Calculated properties

Q: What does spin-polarised G0W0 from HSE06 give for Ni2ScSbO6 (R3)?
A: The height of the lowest empty d state above the conduction band bottom from one-shot GW on top of HSE06 is 0.68 eV.

Task: estimate the spin-polarised G0W0 from HSE06 result for CoFe2TiO6 (R3) (start: HSE06).
Answer: height of the lowest empty d state above the conduction band bottom from one-shot GW on top of HSE06 0.00 eV